- VRuRhAl (F-43m): DFT-r2SCAN Drude plasma energy ħΩ_p 1.94 eV, vF,rms 1.46 ×10⁵ m/s, interconnect figure of merit ρλ 20.3 ×10⁻¹⁶ Ω m², spin polarisation of the current 95 %
- Ba2Ag4AuGa3 (No. 115): DFT-r2SCAN Drude plasma energy ħΩ_p 4.02 eV, vF,rms 4.95 ×10⁵ m/s, interconnect figure of merit ρλ 16.5 ×10⁻¹⁶ Ω m², ωp,min 3.01 eV, largest principal plasma frequency 4.44 eV, ρ0λ along the best axis 13.4 ×10⁻¹⁶ Ω m²
- Ba2CaAg3Bi4 (No. 115): r2SCAN+rVV10 Drude plasma energy ħΩ_p 3.77 eV, vF,rms 11.0 ×10⁵ m/s, interconnect figure of merit ρλ 42.9 ×10⁻¹⁶ Ω m², ωp,min 0.47 eV, largest principal plasma frequency 4.60 eV, ρ0λ along the best axis 28.9 ×10⁻¹⁶ Ω m²
- SrSb5 (No. 12): r2SCAN+rVV10 Drude plasma energy ħΩ_p 5.09 eV, vF,rms 9.14 ×10⁵ m/s, interconnect figure of merit ρλ 18.8 ×10⁻¹⁶ Ω m², ωp,min 3.24 eV, largest principal plasma frequency 6.00 eV, ρ0λ along the best axis 14.6 ×10⁻¹⁶ Ω m²
- ZrTa2Ga4 (I4/mmm): DFT-r2SCAN Drude plasma energy ħΩ_p 2.53 eV, vF,rms 4.55 ×10⁵ m/s, interconnect figure of merit ρλ 37.4 ×10⁻¹⁶ Ω m², ωp,min 2.40 eV, largest principal plasma frequency 2.59 eV, ρ0λ along the best axis 34.8 ×10⁻¹⁶ Ω m²
- Ni3PdAl4 (No. 123): DFT-r2SCAN Drude plasma energy ħΩ_p 7.06 eV, vF,rms 8.00 ×10⁵ m/s, interconnect figure of merit ρλ 8.05 ×10⁻¹⁶ Ω m², ωp,min 6.83 eV, largest principal plasma frequency 7.17 eV, ρ0λ along the best axis 7.75 ×10⁻¹⁶ Ω m²
- La2RhIrAs2O2 (No. 115): DFT-r2SCAN Drude plasma energy ħΩ_p 3.15 eV, vF,rms 4.31 ×10⁵ m/s, interconnect figure of merit ρλ 23.1 ×10⁻¹⁶ Ω m², ωp,min 0.50 eV, largest principal plasma frequency 3.84 eV, ρ0λ along the best axis 15.6 ×10⁻¹⁶ Ω m²
- Ta2CrRu5B2 (P4/mbm): DFT-r2SCAN Drude plasma energy ħΩ_p 2.64 eV, vF,rms 3.11 ×10⁵ m/s, interconnect figure of merit ρλ 25.0 ×10⁻¹⁶ Ω m², ωp,min 1.82 eV, largest principal plasma frequency 3.79 eV, ρ0λ along the best axis 12.8 ×10⁻¹⁶ Ω m²